| formula | symmetry | functional | result |
|---|---|---|---|
| Pb2Zn3S5 | R3m, No. 160 | r2SCAN meta-GGA | unit cell volume (hexagonal axes, Z = 3) 740.7 Å³; volume per atom 24.69 Å³ |
| Rb4TiSe4 | P-43m, No. 215 | DFT (PBEsol) | unit cell volume (9 atoms) 318.2 Å³ |
| SrCaTa2O6 | P4/mmm, No. 123 | vdW-DF-cx | unit cell volume 129.4 Å³; number of formula units Z 1; volume per atom 12.94 Å³ |
| Co(NH3)(NH2)Cl | P1, No. 1 | r2SCAN+rVV10 | unit-cell volume 88.38 Å³; number of formula units Z 1; volume per atom 9.820 Å³ |
| KEuAg2Te4 | P4mm, No. 99 | r2SCAN+rVV10 | volume of the unit cell (8 atoms) 230.3 Å³ |
| CdIn2GeO6 | R3 | r2SCAN meta-GGA | unit cell volume (hexagonal axes) 359.7 Å³; number of atoms in the cell 30; volume per atom 11.99 Å³ |
| Ta2SiTe4 | P-1, No. 2 | r2SCAN+rVV10 | unit-cell volume 360.5 Å³; number of formula units Z 2 |
| Sc6GeSe5 | C2/m | r2SCAN+rVV10 | conventional cell volume 487.7 Å³; number of atoms in the cell 24 |
| Ba2SH2 | I4/mmm, No. 139 | r2SCAN meta-GGA | unit cell volume (Z = 2) 228.5 Å³; volume per atom 22.85 Å³ |
| TiSTe | P-6m2 | r2SCAN+D3(BJ) | unit cell volume (6 atoms) 137.3 Å³ |
| Mg3HgS4 | Cmmm | PET-OMat-S (machine-learned potential) | unit cell volume 303.9 Å³; number of atoms in the cell 16 |
| RbLi2ScAs2 | P-3m1, No. 164 | DFT (PBEsol) | unit cell volume (Z = 1) 131.8 Å³ |
| Au3Zn | Pm-3m, No. 221 | PET-OMat-S (machine-learned potential) | volume of the conventional unit cell (Z = 1) 68.72 Å³ |
| YAuO2 | P6_3/mmc, No. 194 | r2SCAN meta-GGA | cell volume V (Z = 2) 132.0 Å³ |
| MgCrRu2 | P4/mmm, No. 123 | r2SCAN meta-GGA | conventional cell volume (Z = 1) 55.08 Å³; volume per atom 13.77 Å³ |
| BaAg2As2 | I4/mmm, No. 139 | DFT-LDA | volume of the unit cell 219.9 Å³; number of atoms in the cell 10; volume per atom 21.99 Å³ |
| PdCu2Li2 | R-3m | DFT-LDA | conventional cell volume (hexagonal axes, Z = 3) 175.1 Å³ |
| Hf4PdCd | C2/m, No. 12 | DFT (PBE) | volume of the unit cell (Z = 2) 249.5 Å³ |
| KAg2TaSe4 | Ama2, No. 40 | r2SCAN+rVV10 | cell volume (32 atoms) 932.5 Å³; volume per atom 29.14 Å³ |
| AgSeO3 | C2/m | vdW-DF-cx | unit cell volume (Z = 4) 317.6 Å³ |
| IrSbP | P2_1/c, No. 14 | r2SCAN+rVV10 | cell volume V 222.0 Å³; number of atoms in the cell 12 |
| Ca3In2As4 | Pnnm | r2SCAN+rVV10 | conventional cell volume 458.6 Å³; number of atoms in the cell 18; volume per atom 25.48 Å³ |
| Cd9InSb2 | P-3m1 | DFT (PBEsol) | unit cell volume 276.5 Å³; number of formula units Z 1 |
| HfPt2Sn | Fm-3m, No. 225 | r2SCAN meta-GGA | cell volume V 287.8 Å³; number of formula units Z 4 |
| Pt2Zn4AlSi | P-6m2 | r2SCAN meta-GGA | volume of the conventional unit cell (Z = 1) 122.0 Å³; volume per atom 15.25 Å³ |
| LaMoN3 | P21/m | DFT (PBEsol) | cell volume V (10 atoms) 165.1 Å³ |
| CaBiMn2GaO8 | P21/m | r2SCAN+rVV10 | cell volume (Z = 2) 310.2 Å³ |
| Ni2PdO4 | Cmmm, No. 65 | r2SCAN meta-GGA | conventional cell volume (Z = 2) 147.5 Å³; volume per atom 10.54 Å³ |
| Cs2Cd(CO3)2 | R-3m | HSE06 hybrid DFT | cell volume V (hexagonal axes, 33 atoms) 563.0 Å³ |
| TaMo2Si6 | C2/m, No. 12 | DFT (PBEsol) | volume of the conventional unit cell (18 atoms) 246.0 Å³; volume per atom 13.67 Å³ |
| Zr5Mo | Cmmm, No. 65 | PET-MAD-S 1.6 (machine-learned potential) | unit cell volume (12 atoms) 264.2 Å³ |
| hafnium(IV) oxide (HfO2) | Pmn2_1, No. 31 | DFT (PBEsol) | volume of the conventional unit cell 66.25 Å³; number of atoms in the cell 6; volume per atom 11.04 Å³ |